Computed values

formula; space group; theory; result
Ca2AlGe2; P4/mbm, No. 127; r²SCAN; "absolute value of eQV_zz/h at the aluminum nucleus 2.39 MHz; Al NQR frequency ν_NQR (highest line) 0.717 MHz; V_zz(Ge) -13.3 ×10²¹ V/m²; asymmetry parameter of the electric field gradient at Ge 0.16; absolute value of eQV_zz/h at the germanium nucleus 62.8 MHz; Ge NQR frequency ν_NQR (highest line) 10.4 MHz"
EuAsO4; I41/amd, No. 141; r²SCAN; "absolute value of eQV_zz/h at the oxygen nucleus 7.90 MHz; O NQR frequency ν_NQR (highest line) 2.37 MHz"
TlAgBiBr5; C2/c; r²SCAN+rVV10; "absolute value of eQV_zz/h at the bismuth nucleus 146 MHz; Bi NQR frequency ν_NQR (highest line) 22.5 MHz"
Cs2Cu(CO3)2; Fdd2, No. 43; r²SCAN+U; "absolute value of eQV_zz/h at the copper nucleus 56.1 MHz; Cu NQR frequency ν_NQR (highest line) 28.2 MHz; V_zz(C) 2.84 ×10²¹ V/m²; asymmetry parameter of the electric field gradient at C 0.34"
La2Rh5InSi2; P4/mbm, No. 127; r²SCAN; "absolute value of eQV_zz/h at the indium nucleus 138 MHz; In NQR frequency ν_NQR (highest line) 23.0 MHz; V_zz(Si) -1.52 ×10²¹ V/m²; asymmetry parameter of the electric field gradient at Si 0.89"
Cs2LiNd(BO3)2; Pbcm, No. 57; r²SCAN; "absolute value of eQV_zz/h at the lithium nucleus 0.112 MHz; Li NQR frequency ν_NQR (highest line) 0.059 MHz"
Ba2CuO2F2; I4/mmm, No. 139; r²SCAN+U; "absolute value of eQV_zz/h at the copper nucleus 27.2 MHz; Cu NQR frequency ν_NQR (highest line) 13.6 MHz; V_zz(O) 14.3 ×10²¹ V/m²; asymmetry parameter of the electric field gradient at O 0.39; absolute value of eQV_zz/h at the oxygen nucleus 8.83 MHz; O NQR frequency ν_NQR (highest line) 2.57 MHz"
Ag2CuAlS4; I-4; r²SCAN; "absolute value of eQV_zz/h at the aluminum nucleus 0.579 MHz; Al NQR frequency ν_NQR (highest line) 0.174 MHz; V_zz(S) -0.92 ×10²¹ V/m²; asymmetry parameter of the electric field gradient at S 0.22; absolute value of eQV_zz/h at the sulfur nucleus 1.54 MHz; S NQR frequency ν_NQR (highest line) 0.775 MHz"